According to PET-OMat-S (machine-learned potential), MoPt2Cu (Pmmm) has a cell volume V of 58.49 Å³ and a number of formula units Z of 1.
At the BLYP level, Sr2Ni4Mg5Zn (Cmmm) shows a volume of the conventional unit cell of 500.4 Å³ and a number of atoms in the cell of 24.